Calculated properties

Mg7ZnGe4 (space group P-43m); HSE06 hybrid DFT; G_Hill: 44.55 GPa; isotropic Young's modulus in the Voigt–Reuss–Hill (VRH) scheme: 105.5 GPa; maximum zone-centre phonon frequency ω_max of the modelled cell: 332.1 1/cm; νH: 0.184; polycrystalline longitudinal elastic wave velocity vl: 5.785 km s⁻¹; transverse acoustic velocity vT in polycrystalline form: 3.601 km s⁻¹